Computed values

* HfTaC2 in R-3m: r²SCAN states at Fermi level with spin-orbit coupling 0.27 per eV per atom, cohesive energy with spin-orbit coupling 8.12 eV/atom